r²SCAN run on Ta3VCo2 in Fmm2 finished: distance from cobalt to the furthest atom in its first coordination sphere = 2.574 Å